Computed values

AlB$_{2}$N$_{3}$ (Cm); RS-DDH; computed lowest direct bandgap 4.994 eV
Bi$_{4}$Sb$_{2}$Se$_{9}$ (Cm); HSE06+D3(BJ); computed lowest direct bandgap 0.637 eV
Na$_{4}$HgP$_{2}$ (R-3m), -1.5% uniaxial strain along [0001]; DFT-r2SCAN; computed lowest direct bandgap 1.607 eV
CS2 (Pbcn); HSE06+D3(BJ); computed lowest direct bandgap 3.861 eV
In$_{3}$Al$_{3}$Sb$_{2}$As$_{4}$ (P3m1); GLLB-SC; computed lowest direct bandgap 0.605 eV
MgS (magnesium sulfide) (P4$_{2}$/mnm), -1% biaxial strain in the (110) plane; DSH; computed lowest direct bandgap 5.547 eV
NaBaAgHfSe$_{4}$ (I-4); DFT-r2SCAN; computed lowest direct bandgap 1.970 eV
K$_{2}$Na$_{2}$SnO$_{4}$ (C2/m), on the lattice of K2Na2PbO4; DFT-HSE06; computed lowest direct bandgap 2.720 eV